DFT results

compound & space group & theory & magnetic moment [μB per formula unit] \\
\hline
BiBr$_{3}$ & P2$_{1}$3 & DFT-PBE & 0.00 \\